Calculated properties

hexagonal BaTiSe3 by r²SCAN+rVV10 => plasma frequency along a 1.02 eV, plasma frequency along b 1.02 eV, plasma frequency along c 1.78 eV, highest plasma frequency of any direction 1.78 eV
BaPd2Ga intermetallic (Pmmn) by r²SCAN+rVV10 => plasma frequency along a 5.35 eV, plasma frequency along b 4.44 eV, plasma frequency along c 2.04 eV, highest plasma frequency of any direction 5.35 eV